DFT results

When Mn$_{2}$Ru$_{6}$N (#164) is calculated with r²SCAN, the cell volume is 111.8 Å³ and the number of formula units Z is 1.